Simulation summary

Formula, Symmetry, Method, "ΔE_ads of S* (DFT, BEEF-vdW) [eV]"
AlCu4(111) surface, No. 198, "BEEF-vdW, on RPBE's structures", -1.68